DFT results

CrPdTe4 (No. 10) was studied in DFT (r2SCAN) (remark: other calculations of this phase find no net moment), where its net moment m per formula unit equals 2.76 μB.
As2EuIn2 (No. 194) was studied in HSE06+D3, where its magnetic moment equals 7.0 μB per formula unit.
Ca2MnPt7P3 (I-4m2) was studied in DFT (r2SCAN), where its net magnetic moment equals 4.79 μB/formula unit.
AuHgITe (No. 24) was studied in r²SCAN+rVV10, where its total spin moment equals 0.00 μB/formula unit.
Within DFT (LDA), Zr2GaC (P63/mmc) is found to have a total magnetic moment of 0.00 μB/formula unit.
AlDy2KO5 (No. 140) was studied in DFT (r2SCAN) (remark: 4f moments left out), where its magnetic moment equals 0.00 μB/formula unit.
Within r²SCAN+U, CsF9Pu3 (No. 187) is found to have a total magnetic moment of 0.00 μB per formula unit.
Within DFT (r2SCAN), Ca4F3Mg4O17P4 (No. 5) is found to have a net magnetic moment of 1.00 μB per formula unit.
Fe9Sn (No. 166) was studied in DFT (r2SCAN), where its magnetic moment per formula unit equals 24.39 μB.
CoFe3NiPd (No. 38) was studied in DFT-PBEsol (remark: another spin order may be lower), where its net magnetic moment equals 10.38 μB/formula unit.
Cd2CuMn (No. 123) was studied in DFT-PBE (remark: another spin order may be lower), where its magnetic moment equals 3.66 μB per formula unit.
Ba2BiO6Pb (No. 148) was studied in r²SCAN+rVV10, where its total magnetic moment equals 0.00 μB/formula unit.
Within r²SCAN+rVV10, BrCaI2K (No. 63) is found to have a net magnetic moment of 0.00 μB per formula unit.
Within DFT (r2SCAN), Ti12Ga3Ge (P-6m2) is found to have a net moment of 0.00 μB/formula unit.
Within DFT (r2SCAN), AlDy2O5Rb (No. 3) (remark: 4f moments left out) is found to have a net moment m per formula unit of 0.00 μB.
Ca5H12Os2 (No. 8) was studied in DFT (r2SCAN), where its net magnetic moment equals 0.00 μB per formula unit.
GaMn2Ru (No. 123) was studied in PBEsol+SOC, where its total spin moment equals 0.00 μB per formula unit.
dimanganese boride (No. 180) was studied in DFT (r2SCAN), where its total magnetic moment equals 0.00 μB per formula unit.
Within hybrid DFT (HSE06), LiTbO2 (Pnma) (remark: 4f moments left out) is found to have a magnetic moment of 0.00 μB per formula unit.
KPt4SbTe3 (No. 12) was studied in DFT (r2SCAN), where its net moment m per formula unit equals 0.00 μB.
Within DFT (r2SCAN), AgFePt6 (No. 139) is found to have a total spin moment of 0.00 μB per formula unit.
C2CuTi3 MAX phase was studied in DFT (r2SCAN) (remark: the magnetic order is undecided), where its magnetic moment equals 0.62 μB/formula unit.
Within DFT (r2SCAN), La2NiO6V (No. 14) (remark: the magnetic order is undecided) is found to have a magnetic moment of 3.0 μB/formula unit.
Within r²SCAN+rVV10, NaTl(SO4)2 (C2/m) is found to have a magnetic moment of 0.00 μB/formula unit.